## K₄Nb₂S₁₁ [Pca2₁]
DFT (PBE) results
cell volume V (68 atoms): 1888 Å³

## Al₆As₅Sb [P3m1]
r2SCAN+D3(BJ) results
cell volume V (Z = 1): 283.0 Å³

## Sn₃Mg₂Se₂Te₃ [Immm]
hybrid DFT (HSE06) results
cell volume V: 557.5 Å³
number of atoms in the cell: 20

## BaMgGe [P4/nmm]
DFT (r2SCAN) results
cell volume V (Z = 2): 173.8 Å³
volume per atom: 28.97 Å³

## Zr₂Ti₃Ni₂ [C2/m]
r2SCAN+rVV10 results
cell volume V: 235.8 Å³
number of formula units Z: 2

## BaSCl [C2/m]
SevenNet-l3i5 (machine-learned potential) results
remark: doubtful: it relaxed to a cell whose proportions differ from the given one's by over 8%
cell volume V (12 atoms): 385.0 Å³
volume per atom: 32.08 Å³

## Yb₂PtS₄ [Cmmm]
DFT (r2SCAN) results
cell volume V (Z = 2): 319.1 Å³
volume per atom: 22.79 Å³

## PbI2 [Pnma]
DFT (PBEsol) results
cell volume V: 520.3 Å³
number of atoms in the cell: 12